{"formula": "ZnCd5Se6", "sg": "C2", "xc": "Stillinger-Weber (force field)", "mixing energy relative to ZnSe and CdSe in the P6222 structure [meV per atom]": 5.849}